According to RPBE, the (100) surface of SrPtGe3 (#107) has a ΔE_O (RPBE) of -0.70 eV, a RPBE adsorption energy of CO of -0.64 eV and a RPBE adsorption energy of O relative to that of CO of -0.06 eV.

According to RPBE, the (112) surface of ZrNiP2 (#129) has a ΔE_O (RPBE) of -0.32 eV, a ΔE_N (RPBE) of 0.25 eV and a ΔE_N* − ΔE_O* (RPBE) of 0.571 eV.